Computed values

rev-vdW-DF2 run on zinc-blende SnGe finished: volume of the unit cell = 237.8 Å³, number of formula units Z = 4
SevenNet-l3i5+D3(BJ) (machine-learned potential) run on AlS in Fmm2 finished: volume of the unit cell = 340.4 Å³, number of formula units Z = 8
DFT-PBEsol run on MoCu3RuNi3 in Pmm2 finished: volume of the unit cell = 94.66 Å³, number of formula units Z = 1
DFT (LDA) run on CdZnAl3GaO8 in R3m finished: volume of the unit cell (hexagonal axes) = 420.0 Å³, number of formula units Z = 3